PBEsol predicts that SnGe$_2$Si$_3$N$_8$ in Pm, #6 has a cell volume of 167.5 Å³ and a number of formula units Z of 1.

WC predicts that CdHgS2 in P4/mmm has a cell volume of 80.57 Å³, a number of formula units Z of 1 and a volume per atom of 20.14 Å³.

PBEsol predicts that HfPd$_6$In in P4/mmm, #123 has a cell volume (Z = 1) of 124.5 Å³ and a volume per atom of 15.57 Å³.

PET-MAD-S 1.6 (machine-learned potential) predicts that Rb$_2$Al$_2$Se$_3$S in Pm, #6 has a cell volume of 278.2 Å³ and a number of formula units Z of 1.

HSE06+D3 gives AsPS$_3$ in P2$_1$/c, #14 a cell volume of 429.4 Å³ and a number of formula units Z of 4.

LDA gives Hg$_3$ZnS$_3$Se in Pm, #6 a cell volume of 191.4 Å³ and a number of formula units Z of 1.

r²SCAN gives Ir4GeSi in P4/mmm a cell volume of 91.42 Å³, a number of atoms in the cell of 6 and a volume per atom of 15.24 Å³.

PBEsol predicts that BaAg$_2$AlSe$_4$ in I222, #23 has a cell volume (Z = 2) of 399.9 Å³ and a volume per atom of 24.99 Å³.

LAK predicts that ordered Cd$_{0.25}$Zn$_{0.75}$S$_{0.5}$Se$_{0.5}$ in P3m1, #156 has a cell volume of 188.7 Å³ and a number of atoms in the cell of 8.

r2SCAN+rVV10 predicts that RbAlTiO$_4$ in P2$_1$/m, #11 has a cell volume of 180.0 Å³, a number of atoms in the cell of 14 and a volume per atom of 12.86 Å³.

r²SCAN predicts that LiBF$_4$ in I$\bar{4}$, #82 has a cell volume of 176.4 Å³ and a number of atoms in the cell of 12.

rev-vdW-DF2 gives tetragonal Zn$_3$P$_2$ a cell volume of 742.4 Å³, a number of formula units Z of 8 and a volume per atom of 18.56 Å³.

r²SCAN gives ScAlSi$_2$ in P$\bar{3}$m1, #164 a cell volume (Z = 2) of 142.5 Å³ and a volume per atom of 17.81 Å³.

r²SCAN gives CdZnTiSe4 in I-4 a cell volume of 374.5 Å³ and a number of formula units Z of 2.

PBEsol predicts that In$_3$Al$_2$GaN$_3$As$_3$ in Cm, #8 has a cell volume (24 atoms) of 450.4 Å³.

WC predicts that A15 Ti$_3$Au has a cell volume (8 atoms) of 129.1 Å³ and a volume per atom of 16.14 Å³.